Q: What does r2SCAN+rVV10 shifted to the HSE06 gap give for ordered Cs0.5K1.5AgP (space group Pm, No. 6)?
A: The long-wavelength refractive index is 2.53, the electronic contribution to the dielectric constant is 6.41, the refractive index at 589 nm is 3.18, the zero-frequency electronic birefringence Δn(0) is 0.414, the optical anisotropy Δn (589 nm) is 1.063 and the energy at which direct absorption first reaches 1 per micrometre is 2.00 eV.